Computed values

1. TiGeO4 (space group P21/c, monoclinic), N-for-O substitution (NO), 4e site at (0.35, 0.7, 0.66), most favorable growth conditions for the defect: r2SCAN with HSE06 band edges energy of formation for net charge +1 with the electron chemical potential at the VBM 2.52 eV, energy of formation for net charge 0 with the electron chemical potential at the VBM 2.73 eV, energy of formation for net charge -1 with the electron chemical potential at the VBM 4.46 eV
2. BeMgO2 (space group Pna21, orthorhombic), Li-for-Mg substitution (LiMg), growth conditions giving the lowest defect formation energy: r2SCAN with HSE06 band edges (remark: further charges may be stable) energy of formation for net charge +1 with the electron chemical potential at the VBM 1.50 eV, energy of formation for net charge 0 with the electron chemical potential at the VBM 0.69 eV, energy of formation for net charge -1 with the electron chemical potential at the VBM 2.54 eV
3. InNbO4 (space group C2/m), interstitial H, in the growth that favours it most: r2SCAN with HSE06 band edges (remark: further charges may be stable) energy of formation for net charge +1 with the electron chemical potential at the VBM -2.42 eV, energy of formation for net charge 0 with the electron chemical potential at the VBM 1.66 eV, energy of formation for net charge -1 with the electron chemical potential at the VBM 5.92 eV
4. Bi2NdO4Br (space group P4/mmm, tetragonal), H interstitial defect (H_i), growth conditions giving the lowest defect formation energy: r2SCAN with HSE06 band edges energy of formation for net charge +1 with the electron chemical potential at the VBM -1.12 eV, energy of formation for net charge 0 with the electron chemical potential at the VBM 1.01 eV, energy of formation for net charge -1 with the electron chemical potential at the VBM 3.80 eV
5. Cu6TaNbSe8 (space group F-43m), Ta vacancy, in the growth that favours it most: r2SCAN with HSE06 band edges energy of formation for net charge -1 with the electron chemical potential at the VBM 2.96 eV, energy of formation for net charge -2 with the electron chemical potential at the VBM 4.80 eV, energy of formation for net charge -3 with the electron chemical potential at the VBM 7.58 eV
6. SrSi6N8 (space group Imm2, orthorhombic), O-for-N substitution (ON), growth environment most conducive to this defect, lattice site 4c (0.21, 0, 0.56): r2SCAN with HSE06 band edges energy of formation for net charge +1 with the electron chemical potential at the VBM -2.28 eV
7. BaLa2PtO5 (space group P4/mbm), Mg on La's site, in the growth that favours it most: r2SCAN with HSE06 band edges (remark: further charges may be stable) energy of formation for net charge 0 with the electron chemical potential at the VBM 1.93 eV, energy of formation for net charge -1 with the electron chemical potential at the VBM 2.50 eV
8. Si2CN4 (space group Aea2, orthorhombic), Si self-interstitial (Si_i), reservoirs: phases into which the host would decompose: r2SCAN with HSE06 band edges (remark: further charges may be stable) energy of formation for net charge -2 with the electron chemical potential at the VBM 14.43 eV
9. 1T-HfS2 (space group P-3m1), Mo on Hf's site, in the growth that favours it most: r2SCAN+rVV10 with HSE06 band edges (remark: further charges may be stable) energy of formation for net charge +2 with the electron chemical potential at the VBM 0.94 eV, energy of formation for net charge +1 with the electron chemical potential at the VBM 1.21 eV, energy of formation for net charge 0 with the electron chemical potential at the VBM 1.67 eV, energy of formation for net charge -1 with the electron chemical potential at the VBM 2.96 eV, energy of formation for net charge -2 with the electron chemical potential at the VBM 5.15 eV
10. Li6NBr3 (space group Ibca, orthorhombic), Pm-for-Li substitution (PmLi), Wyckoff site 16f, x = 0.18, y = 0.14, z = 0.69, optimal growth conditions for forming this defect: r2SCAN with HSE06 band edges energy of formation for net charge +2 with the electron chemical potential at the VBM -2.08 eV, energy of formation for net charge +1 with the electron chemical potential at the VBM 0.17 eV, energy of formation for net charge 0 with the electron chemical potential at the VBM 3.24 eV, energy of formation for net charge -1 with the electron chemical potential at the VBM 6.71 eV, energy of formation for net charge -2 with the electron chemical potential at the VBM 10.83 eV
11. CdMgSe2 (space group R3m, rhombohedral), Se self-interstitial (Se_i), growth conditions giving the lowest defect formation energy: r2SCAN+rVV10 with HSE06 band edges energy of formation for net charge +2 with the electron chemical potential at the VBM 1.17 eV, energy of formation for net charge +1 with the electron chemical potential at the VBM 1.27 eV, energy of formation for net charge 0 with the electron chemical potential at the VBM 1.46 eV, energy of formation for net charge -1 with the electron chemical potential at the VBM 4.51 eV, energy of formation for net charge -2 with the electron chemical potential at the VBM 6.53 eV
12. Zn2OS (space group I-42d, tetragonal), N-for-O substitution (NO), growth conditions giving the lowest defect formation energy: r2SCAN with HSE06 band edges energy of formation for net charge +1 with the electron chemical potential at the VBM 2.25 eV, energy of formation for net charge 0 with the electron chemical potential at the VBM 2.16 eV, energy of formation for net charge -1 with the electron chemical potential at the VBM 3.18 eV
13. TiMg4N4 (space group P-1, triclinic), Ti-site vacancy (VTi), growth conditions giving the lowest defect formation energy: r2SCAN with HSE06 band edges energy of formation for net charge +4 with the electron chemical potential at the VBM 0.92 eV, energy of formation for net charge +3 with the electron chemical potential at the VBM 2.06 eV, energy of formation for net charge +2 with the electron chemical potential at the VBM 2.84 eV, energy of formation for net charge +1 with the electron chemical potential at the VBM 4.10 eV, energy of formation for net charge -1 with the electron chemical potential at the VBM 8.54 eV
14. HgCd3Se4 (space group Pmn21), interstitial Se, in the growth that favours it most: r2SCAN+rVV10 with HSE06 band edges energy of formation for net charge +2 with the electron chemical potential at the VBM 0.76 eV, energy of formation for net charge +1 with the electron chemical potential at the VBM 0.95 eV, energy of formation for net charge 0 with the electron chemical potential at the VBM 1.31 eV
15. Ga2ZnSe4 (space group P-42m, tetragonal), Co-for-Zn substitution (CoZn), growth conditions giving the lowest defect formation energy: r2SCAN with HSE06 band edges (remark: further charges may be stable) energy of formation for net charge +1 with the electron chemical potential at the VBM -0.31 eV, energy of formation for net charge 0 with the electron chemical potential at the VBM -0.02 eV, energy of formation for net charge -1 with the electron chemical potential at the VBM 1.99 eV
16. PbSnTe2 (space group P4/mmm), Pb vacancy, in the growth that favours it most: r2SCAN+rVV10 with HSE06 band edges (remark: Its formation energy is below zero at every Fermi level, so either the crystal takes up this defect in bulk, or a competing phase that would limit it isn't listed) energy of formation for net charge 0 with the electron chemical potential at the VBM -0.52 eV, energy of formation for net charge -1 with the electron chemical potential at the VBM -0.52 eV, energy of formation for net charge -2 with the electron chemical potential at the VBM -0.52 eV
17. CuMg2GaSe4 (space group I-42m), Ga vacancy, in the growth that favours it most: r2SCAN with HSE06 band edges energy of formation for net charge +1 with the electron chemical potential at the VBM 2.32 eV, energy of formation for net charge -3 with the electron chemical potential at the VBM 6.52 eV
18. GaSe (space group C2/m), interstitial H, in the growth that favours it most: r2SCAN+rVV10 with HSE06 band edges energy of formation for net charge +1 with the electron chemical potential at the VBM 0.51 eV, energy of formation for net charge 0 with the electron chemical potential at the VBM 2.30 eV, energy of formation for net charge -1 with the electron chemical potential at the VBM 3.10 eV
19. bromellite (BeO), Be self-interstitial (Be_i), growth conditions giving the lowest defect formation energy: r2SCAN with HSE06 band edges (remark: further charges may be stable) energy of formation for net charge +2 with the electron chemical potential at the VBM -4.90 eV, energy of formation for net charge +1 with the electron chemical potential at the VBM 1.52 eV, energy of formation for net charge 0 with the electron chemical potential at the VBM 8.22 eV
20. La2SiO5 (space group P21/c), C on O's site, site 4e at 0.29 0.07 0.37, in the growth that favours it most: r2SCAN with HSE06 band edges energy of formation for net charge +4 with the electron chemical potential at the VBM -7.63 eV, energy of formation for net charge +3 with the electron chemical potential at the VBM -5.08 eV, energy of formation for net charge +2 with the electron chemical potential at the VBM -2.07 eV, energy of formation for net charge +1 with the electron chemical potential at the VBM 1.16 eV, energy of formation for net charge -1 with the electron chemical potential at the VBM 7.06 eV, energy of formation for net charge -2 with the electron chemical potential at the VBM 10.81 eV
21. Ga2GeSe (space group I-42d), Ge vacancy, in the growth that favours it most: r2SCAN with HSE06 band edges (remark: further charges may be stable) energy of formation for net charge +2 with the electron chemical potential at the VBM 1.80 eV, energy of formation for net charge +1 with the electron chemical potential at the VBM 2.11 eV, energy of formation for net charge 0 with the electron chemical potential at the VBM 2.16 eV, energy of formation for net charge -1 with the electron chemical potential at the VBM 2.88 eV, energy of formation for net charge -2 with the electron chemical potential at the VBM 3.30 eV
22. Cd2GeSiP4 (space group I-4, tetragonal), As-for-Si substitution (AsSi), growth conditions giving the lowest defect formation energy: r2SCAN with HSE06 band edges energy of formation for net charge +1 with the electron chemical potential at the VBM 0.26 eV, energy of formation for net charge 0 with the electron chemical potential at the VBM 1.64 eV, energy of formation for net charge -1 with the electron chemical potential at the VBM 3.29 eV
23. BaGe2 (space group Pnma), Sb on Ge's site, site 4c at 0.42 0.25 0.59, in the growth that favours it most: r2SCAN with HSE06 band edges energy of formation for net charge +1 with the electron chemical potential at the VBM 0.01 eV, energy of formation for net charge 0 with the electron chemical potential at the VBM 0.94 eV
24. AlSiP (space group P3m1, trigonal), Ge-for-P substitution (GeP), 1c (2/3, 1/3, 0.42), at the chemical potentials most favorable to the defect: r2SCAN with HSE06 band edges energy of formation for net charge +1 with the electron chemical potential at the VBM 1.20 eV, energy of formation for net charge 0 with the electron chemical potential at the VBM 0.97 eV, energy of formation for net charge -1 with the electron chemical potential at the VBM 1.53 eV